Calculated properties

LDA predicts that CaAu4P2 [#65] has a DOS within ~0.2 eV of E_F of 0.223 states/eV per atom. SCAN predicts that rutile iridium dioxide has a DOS within ~0.2 eV of E_F of 0.472 states/eV per atom. GGA-PBEsol predicts that LuZnGa3 [#107] (lattice fixed to that of LaZnGa3) has a DOS within ~0.2 eV of E_F of 0.298 states/eV per atom, a direction-averaged ω_p of 5.243 eV, an ab-plane unscreened plasma frequency of 5.538 eV, a direction-averaged resistivity scaling figure of merit (ρ_0λ) of 15.67 10⁻¹⁶ Ω m², an in-plane ρ_0 × λ (⊥ c) of 14.63 10⁻¹⁶ Ω m² and a bulk resistivity × MFP, c direction of 18.26 10⁻¹⁶ Ω m². GGA-PBEsol gives nickel monosilicide [#59] ([001]–[010] shear strain: +2.25%) a DOS within ~0.2 eV of E_F of 0.278 states/eV per atom, an average band velocity magnitude at E_F of 5.771 10⁵ m/s, a strain energy of 2.356 meV/atom and a shear stress of 2.966 GPa. r2SCAN+SOC predicts that ZnCo2Ga [#225] has a DOS within ~0.2 eV of E_F of 0.441 states/eV per atom. GGA-PBEsol predicts that TaCo2Ni [P4/mmm] has a DOS within ~0.2 eV of E_F of 0.632 states/eV per atom, an average band velocity magnitude at E_F of 2.394 10⁵ m/s, a degree of spin polarisation around E_F of -51.93 %, a Voigt–Reuss–Hill shear modulus of 139.4 GPa, a polycrystalline Young's modulus (Hill) of 355.0 GPa and a C11 of 402.5 GPa. rMS-RPBEl gives IrNi5 [#65] a DOS within ~0.2 eV of E_F of 1.318 states/eV per atom, a degree of spin polarisation around E_F of -51.68 % and a largest local magnetic moment (spin contribution) of 0.765 Bohr magnetons. r2SCAN+SOC predicts that Mg2AgAl [P63/mmc] (on the lattice of Mg2PdAl) has a DOS within ~0.2 eV of E_F of 0.253 states/eV per atom. LDA gives HfNb3Ga2N2 [#156] a DOS within ~0.2 eV of E_F of 0.534 states/eV per atom. GGA-PBEsol gives Pd3Ag2Pb [#65] a DOS within ~0.2 eV of E_F of 0.276 states/eV per atom, a Voigt–Reuss–Hill shear modulus of 45.09 GPa, a polycrystalline Young's modulus (Hill) of 122.3 GPa, a Hill-averaged Poisson ratio of 0.356, an aggregate compressional wave velocity V_P of 4.038 km s⁻¹ and an aggregate shear-wave velocity V_S of 1.908 km s⁻¹. r²SCAN gives WOs2Ga [P4/mmm] a DOS within ~0.2 eV of E_F of 0.496 states/eV per atom, an average band velocity magnitude at E_F of 6.035 10⁵ m/s, a Voigt–Reuss–Hill shear modulus of 124.0 GPa, a polycrystalline Young's modulus (Hill) of 328.2 GPa, a C11 of 432.1 GPa and a C12 of 223.1 GPa. r2SCAN+D3(BJ) predicts that PtTe [#166] (uniaxial [1-100] strain of +2.4%) has a DOS within ~0.2 eV of E_F of 0.446 states/eV per atom, an average band velocity magnitude at E_F of 8.241 10⁵ m/s, a strain energy of 3.411 meV/atom and a uniaxial tensile stress (negative in compression) of 2.044 GPa. GGA-PBEsol gives Zr2NiGeSi [#12] (biaxially strained by -1.2% in the (001) plane) a DOS within ~0.2 eV of E_F of 0.568 states/eV per atom, a strain energy of 4.034 meV/atom and an average in-plane stress (tensile positive) of -3.591 GPa. WC predicts that the (110) surface plane of AuZn2Ga [#123] (slab thickness = 12.3 Å) has a DOS within ~0.2 eV of E_F of 0.262 states/eV per atom. r2SCAN+SOC predicts that Sc2ZrN3 [#164] has a DOS within ~0.2 eV of E_F of 0.167 states/eV per atom. r²SCAN gives CoGe [F-43m] a DOS within ~0.2 eV of E_F of 0.584 states/eV per atom, an average band velocity magnitude at E_F of 5.206 10⁵ m/s and an energy per atom referenced to the C2/m structure of 725.1 meV/atom. rev-vdW-DF2 gives Ge3TeS3Se2 [P3m1] a DOS within ~0.2 eV of E_F of 0.316 states/eV per atom. OFR2 gives TiMo2Si2C5 [#156] a DOS within ~0.2 eV of E_F of 0.434 states/eV per atom. HSE gives Hg2AgSb [Amm2] a DOS within ~0.2 eV of E_F of 0.112 states/eV per atom. r²SCAN predicts that MnFeAu4Zn2 [#123] has a DOS within ~0.2 eV of E_F of 0.392 states/eV per atom, a degree of spin polarisation around E_F of -33.03 % and a largest local magnetic moment (spin contribution) of 4.160 Bohr magnetons. optB88-vdW gives LaPt5P [#123] a DOS within ~0.2 eV of E_F of 0.380 states/eV per atom. GGA-PBEsol predicts that Ti2Tl [I4/mmm] has a DOS within ~0.2 eV of E_F of 0.841 states/eV per atom and an average band velocity magnitude at E_F of 2.824 10⁵ m/s. r2SCAN+rVV10 predicts that a 2D slab of SbSe2 [#166] (N = 2 layers) has a DOS within ~0.2 eV of E_F of 0.640 states/eV per atom. r2SCAN+D3(BJ)+SOC predicts that the (110) surface plane of Rh2PdZn3 [#123] (slab thickness = 8.4 Å) (remark: doubtful) has a DOS within ~0.2 eV of E_F of 0.504 states/eV per atom. GGA-PBEsol predicts that A15 vanadium-gallium ([110]–[001] shear strain: +3.6%) has a DOS within ~0.2 eV of E_F of 1.738 states/eV per atom, a strain energy of 0.787 meV/atom and a shear stress of 0.694 GPa. r2SCAN+SOC predicts that Ti2Co3NiSiGe3 [#1] has a DOS within ~0.2 eV of E_F of 0.698 states/eV per atom. GGA-PBEsol predicts that a (100)-oriented slab of SrPt2ZnGe (around 9 Å in thickness, indices relative to the ordered structure's axes, outermost Pt exchanged for Pd) (remark: doubtful) has a DOS within ~0.2 eV of E_F of 0.465 states/eV per atom. PBEsol+SOC predicts that Sc2NbZn [#123] has a DOS within ~0.2 eV of E_F of 0.912 states/eV per atom and an average band velocity magnitude at E_F of 2.883 10⁵ m/s. OFR2 predicts that Y2In2S [#166] (biaxially strained by +2% in the (0001) plane) has a DOS within ~0.2 eV of E_F of 0.634 states/eV per atom. vdW-DF2 predicts that Zn6NAsBi2 [#225] has a DOS within ~0.2 eV of E_F of 0.680 states/eV per atom. GGA-PBEsol gives WMoSn [#139] (biaxially strained by -0.5% in the (001) plane) a DOS within ~0.2 eV of E_F of 0.338 states/eV per atom, a strain energy of 0.919 meV/atom and an average in-plane stress (tensile positive) of -1.636 GPa. BLYP gives the (100) surface of MgSc2Au2 [P4/mbm] (7.6 Å film) a DOS within ~0.2 eV of E_F of 0.906 states/eV per atom.